DFT results

Within DFT-r2SCAN, SrHg3 (P63/mmc) is found to have an interband ε2 (3 eV) of 7.6 and an interband ε2 (5 eV) of 3.4.
Within DFT-r2SCAN, Tl4CaO3 (R-3m, rhombohedral) is found to have a volume of 21 Å³ per atom.
Within DFT-r2SCAN, Ba5Al5P (P-6m2, hexagonal) is found to have a colour CIELAB (L*) of 75, a colour CIELAB (a*) of 2, a colour CIELAB (b*) of 1 and a colour CIELAB (C*) of 2.
BaSnN2 (I-42d, tetragonal) was studied in DFT-r2SCAN, where its calculated least direct gap equals 1.94 eV and its calculated band gap with spin-orbit coupling equals 1.91 eV.